Simulation summary

* Al2Pt9Ta [P4/mmm, #123]: r²SCAN resistivity times mean free path along worst axis 22.4 ×10⁻¹⁶ Ω m²
* Cr2Ni5Rh2 [C2/m]: r²SCAN resistivity times mean free path along worst axis 14.4 ×10⁻¹⁶ Ω m²
* Ga2Ho [P6/mmm, #191]: r²SCAN resistivity times mean free path along worst axis 18.1 ×10⁻¹⁶ Ω m²
* HfZr2AuN [P4/mmm]: r²SCAN resistivity times mean free path along worst axis 15.7 ×10⁻¹⁶ Ω m²